{"formula": "YAu4Zn6 intermetallic", "sg": "P-6m2", "xc": "r²SCAN", "imaginary part of the interband dielectric function at 0.5 eV": 110, "imaginary part of the interband dielectric function at 0.75 eV": 61, "imaginary part of the interband dielectric function at 1 eV": 52, "imaginary part of the interband dielectric function at 1.25 eV": 39, "imaginary part of the interband dielectric function at 1.5 eV": 25, "imaginary part of the interband dielectric function at 2 eV": 17}
{"formula": "DyAsSe", "sg": "Pnma", "case": "at 300 K", "xc": "r²SCAN", "remark": "metallic, and in good metals electrons carry most of the heat; the lattice part leaves out scattering by electrons, so may be too high", "lattice thermal conductivity κL in the a direction [W/m·K]": 2.8, "lattice thermal conductivity along the b axis [W/m·K]": 8.0, "lattice part of the thermal conductivity along c [W/m·K]": 6.8}
{"formula": "MgTiZn6 intermetallic", "sg": "P4/mmm", "xc": "r²SCAN", "volume [A^3/atom]": 15.1}
{"formula": "barium mercury sulfide (Ba2HgS3)", "sg": "Pnma", "xc": "r2SCAN+rVV10", "one-dimensional rms displacement of Ba atoms at 298 K [Å]": 0.103, "one-dimensional rms displacement of Hg atoms at 298 K [Å]": 0.116, "one-dimensional rms displacement of S atoms at 298 K [Å]": 0.106}
{"formula": "germanium(II) selenide", "sg": "R-3m", "xc": "r2SCAN+rVV10", "F_vib(50 K) [meV/atom]": 25, "F_vib(100 K) [meV/atom]": 20, "F_vib(200 K) [meV/atom]": -3, "F_vib(298 K) [meV/atom]": -38, "F_vib(600 K) [meV/atom]": -187, "F_vib(1000 K) [meV/atom]": -444}
{"formula": "bismuth indium sulfide (Bi3InS6)", "sg": "Cmc2_1", "case": "n-type carriers", "xc": "HSE06 + spin-orbit coupling", "300 K Seebeck coefficient when doped to 1e+18 carriers per cubic centimeter [μV K⁻¹]": -544, "300 K Seebeck coefficient when doped to 1e+19 carriers per cubic centimeter [μV K⁻¹]": -348, "300 K Seebeck coefficient when doped to 1e+20 carriers per cubic centimeter [μV K⁻¹]": -169, "300 K Seebeck coefficient when doped to 1e+21 carriers per cubic centimeter [μV K⁻¹]": -45}
{"formula": "cubic boron monoarsenide", "xc": "RPBE", "static dielectric constant ε0": 10.0}
{"formula": "Pd4Pt5Al4 intermetallic", "sg": "I4/m", "xc": "r²SCAN", "L*": 82, "CIELAB a*": 0.00, "color parameter b*": 4, "colour coordinate C* (CIELAB)": 4}
{"formula": "LaTaRu2", "sg": "P4/mmm", "xc": "r²SCAN", "L*": 78, "CIELAB a*": 5, "color parameter b*": 2, "colour coordinate C* (CIELAB)": 5}
{"formula": "BaLa2Cr2TiO9", "sg": "Cmmm", "xc": "r2SCAN+U", "electron effective mass for density of states calculations [mₑ]": 10, "effective density of states for electrons at room temperature [cm^-3]": 8.1e+20, "energy separation to the next conduction band of the same spin [eV]": 0.08, "effective mass of holes [mₑ]": 4.2, "mdh* [mₑ]": 5.4, "VB effective density of states at room temperature [cm^-3]": 3.1e+20}
{"formula": "RbZrS2F", "sg": "P21/m", "xc": "r2SCAN+rVV10", "occupation n_4p per Rb atom": 6.0, "centroid of the occupied Rb 4p PDOS (E_VBM = 0) [eV]": -9.57, "occupation n_4d per Zr atom": 2.3, "centroid of the occupied Zr 4d PDOS (E_VBM = 0) [eV]": -3.14, "occupation n_3p per S atom": 4.8, "centroid of the occupied S 3p PDOS (E_VBM = 0) [eV]": -1.57}
{"formula": "SrPdPtBi2 intermetallic", "sg": "P2_1/m", "xc": "r2SCAN+rVV10", "E_f [eV atom⁻¹]": -0.64}